We ran PBEsol on Au3Ge (Pm-3m) and found that its cell volume V (Z = 1) is 69.21 Å³ and its volume per atom is 17.30 Å³.